Formula	Symmetry	Theory	Result	experimental value
C11H11N5O4	P-1	r²SCAN+rVV10	energy above hull 255 meV/atom; cohesive energy 4.95 eV/atom; density 1.61 g/cm³	-
Al2Si2O7	C2/m	r2SCAN	energy above hull 81 meV/atom; cohesive energy 6.38 eV/atom; density 3.43 g/cm³	Al2Si2O7 (metakaolinite): density 2.6 g/cm³ (298 K)
AuAg2TlBr6	P1	r²SCAN+rVV10	energy above hull 71 meV/atom; cohesive energy 2.53 eV/atom; density 5.99 g/cm³; formation energy with spin-orbit coupling -0.373 eV/atom	-
Rb2KCmF6	P21/c	r2SCAN	energy above hull 33 meV/atom; cohesive energy 4.58 eV/atom; density 4.59 g/cm³; net moment 7 μB per formula unit; formation energy with spin-orbit coupling -3.435 eV/atom	-
FeGeOTe	P212121	r2SCAN	energy above hull 229 meV/atom; cohesive energy 3.94 eV/atom; density 5.46 g/cm³; formation energy with spin-orbit coupling -0.525 eV/atom	-
ordered Mg0.75Zn0.25Po	P-43m	r²SCAN+rVV10	energy above hull 14 meV/atom; cohesive energy 2.72 eV/atom; density 5.77 g/cm³; formation energy with spin-orbit coupling -0.497 eV/atom	-
SnAg2Rb2Cl6	C2/m	r²SCAN+rVV10	energy above hull 141 meV/atom; cohesive energy 3.12 eV/atom; density 3.64 g/cm³; formation energy with spin-orbit coupling -1.355 eV/atom	-
AgLi3Cl4	Pmn21	r2SCAN	energy above hull 12 meV/atom; cohesive energy 3.30 eV/atom; density 2.57 g/cm³	-
Cd2CaRb2Te4	C2/m	r²SCAN+rVV10	energy above hull 0.0 meV/atom; cohesive energy 2.97 eV/atom; density 4.90 g/cm³; formation energy with spin-orbit coupling -1.128 eV/atom	-
cubic CdCsBr3	-	r²SCAN+rVV10	energy above hull 18 meV/atom; cohesive energy 2.79 eV/atom; density 4.86 g/cm³	CdCsBr3 (hexagonal, P63/mmc): density 4.77 g/cm³
La3TlS6	Cmc21	r²SCAN+rVV10	energy above hull 61 meV/atom; cohesive energy 5.30 eV/atom; density 5.02 g/cm³; formation energy with spin-orbit coupling -1.946 eV/atom	-
Bi2Se3	C2/m	r²SCAN+rVV10	energy above hull 33 meV/atom; cohesive energy 3.05 eV/atom; density 7.31 g/cm³; formation energy with spin-orbit coupling -0.306 eV/atom	Bi2Se3 (R-3m): cohesive energy 2.62 eV per atom (heats of formation), formation enthalpy -33.5 kcal/mol (298 K, high-temperature calorimetry); Bi2Se3 (tetradymite, R-3m): density 7.51 g/cm³